## beta′-MoO3 (P21/c), Te substituting for Mo (site 1 of 2), 1 in 8
DD-RSH-CAM results
computed widest gap near the Fermi level: 3.543 eV
computed gap between filled and empty levels: 3.543 eV
lab value: undoped MoO3 (Pnma): band gap = 2.9 eV (direct)

## ordered In<sub>1.5</sub>Ga<sub>1.5</sub>BAs<sub>4</sub> (Pm, no. 6), Mg dopant on an In site (site 1 of 3), 1 of 6 replaced
HSE06 results
computed widest gap near the Fermi level: 0.226 eV
computed gap between filled and empty levels: 0.000 eV